Simulation summary

## Ta2BaK2O7 (space group I4/mmm)
HSE results
mean electron mass: 0.45 electron masses

## Al4AuBa3 (space group Pmmn)
r²SCAN results
states at Fermi level with spin-orbit coupling: 0.39 per eV per atom